r²SCAN run on Pt3HfLa2Ge4 (P-4m2, No. 115) finished: CIELAB lightness L* = 75, colour parameter a* = 1, CIE b* = 1, CIE 1976 a,b chroma = 2
HSE run on Cu2O (Pn-3m), Mg on Cu's site next to a vacancy of Cu (remark: the host may rearrange around v_Cu(0)) finished: pairing energy for E_F at the VBM (positive if bound) = 1.95 eV, pairing energy for neutral pair from neutral constituents (positive if bound) = 3.52 eV
HSE06+D3 run on GaBN2 (P-6m2, No. 187) finished: lattice parameter a = 2.913 Å, unit-cell parameter c = 7.266 Å, density ρ = 3.375 g cm⁻³, average nearest-neighbor distance ⟨d_NN⟩ = 1.682 Å, minimum first-shell distance around Ga = 1.682 Å, distance from Ga to its farthest first-shell neighbor = 1.682 Å
r2SCAN+rVV10 run on AuAgBa2As2 (P-6m2, No. 187) finished: bulk modulus B = 57 GPa
r2SCAN with HSE06 band edges run on BaGeTeO6 (P312, No. 149), K replacing Ba finished: zero-phonon energy for electron capture at a centre of charge 0 = 3.79 eV, Franck–Condon shift for electron capture at charge 0 = 1.30 eV, average phonon energy for electron capture in charge state 0 = 58 meV, Huang–Rhys factor S (lower bound, electron capture, q = 0) = 22.3, classical ΔE_b for nonradiative electron capture at charge 0 = 1.19 eV, PL band maximum ħω_max for radiative capture of a CBM electron in charge state 0 = 2.49 eV
r2SCAN shifted to the HSE06 gap run on In2Ag5F12 (C2/m, No. 12) finished: refractive index in the long-wavelength limit = 1.81, high-frequency dielectric constant = 3.28, index of refraction at 589 nm = 2.01, Δn(λ → ∞) = 0.182, birefringence Δn at 589 nm = 0.632, E_onset (direct absorption, α = 1/μm) = 1.73 eV
r²SCAN run on Ba2OI2 (Ibam, No. 72) finished: net magnetic moment μ = 0.0 Bohr magnetons per atom
r²SCAN run on Pt2MgScBa (I-4m2, No. 119) finished: bulk modulus B = 73 GPa
r²SCAN run on Sn3Ba4O10 (I4/mmm, No. 139) finished: Pugh's ductility index (B/G) = 1.76, P-wave velocity V_P = 5.82 km/s, shear sound velocity = 3.31 km/s, average sound velocity = 3.68 km/s, Θ_D = 444 K, amorphous limit of the lattice thermal conductivity = 1.1 W/(m·K)
HSE run on In2Ba2O5(010) slab (Pmm2, No. 25), a half-occupied layer of InO2 termination above Ba, from the bulk band edges finished: surface EA = 4.3 eV
r2SCAN+rVV10 run on orthorhombic ScAlO3(001) on cubic Y2O3(110) finished: separation work = 1.89 J/m2, closest atomic contact across the interface = 2.02 Å, interfacial dipole = 1.68 eV
r²SCAN run on Sc4Hf3O12 (P1) finished: mean net atomic charge of Sc from Bader analysis = 2.12 e, mean net atomic charge of Hf from Bader analysis = 2.71 e, mean net atomic charge of O from Bader analysis = -1.38 e
r2SCAN+rVV10 run on C16H20CuMo6N6O22 (P-1, No. 2) finished: stiffness coefficient c44 = 23.6 GPa, stiffness coefficient c55 = 12.6 GPa, stiffness coefficient c66 = 17.5 GPa, stiffness coefficient c14 = -3.5 GPa, stiffness coefficient c15 = 2.7 GPa, stiffness coefficient c16 = -7.7 GPa
r²SCAN run on CuAgF3 (P-1, No. 2) finished: maximum phonon frequency = 534 cm⁻¹, zone-center wavenumber ν_LO of the highest longitudinal mode = 534 cm⁻¹, phonon band centre = 211 cm⁻¹, equivalent Debye temperature for the first phonon frequency moment = 404 K, widest gap in the phonon density of states = 0 cm⁻¹, ZPVE = 39.2 meV atom⁻¹
r2SCAN with HSE06's opening run on a-SiO2/largely crystalline HfO2 with a mixed SmO_x–TeO_x layer (50% Sm, 50% Te) (remark: a learned potential made the glass; 4f levels left out) finished: calculated slab band-gap energy = 4.318 eV
r²SCAN run on BiTiZr (Cmcm, No. 63) finished: unscreened Drude plasma frequency ħω_p = 2.59 eV, lowest of the three principal unscreened plasma energies = 2.11 eV, lowest plasmon energy ħω_pl = 17.15 eV, solar-weighted absorptance of an optically thick sample = 46 %, light transmittance τ_v of a 10 nm layer = 24 %, hyperbolic window width = 0.00 eV